DFT results

Formula, Symmetry, Theory, Result, observed
Bi3Li2NaS6, C2/m, r2SCAN shifted to the HSE06 gap, principal refractive index at 589 nm (38° from a) 3.22; n(589 nm) at 51° from c 3.41; refractive index for 589 nm light polarised parallel to the b-axis 3.44, -
TaIrSe4, Cm, r2SCAN+rVV10, bulk elastic modulus 46 GPa, -
CuAg3Se2, Ibam, r2SCAN, E_hull 44 meV/atom; cohesive energy per atom 3.02 eV atom⁻¹; volumetric mass density 7.41 g cm⁻³, "Ag1.5Cu0.5Se (alloy, fcc, Fm-3m): density 7.9 g/cm³ (573 K, X-ray diffraction)"
AlCu2SrSe4, I-42m, r2SCAN, density of states at the Fermi level 0.45 per eV per atom, -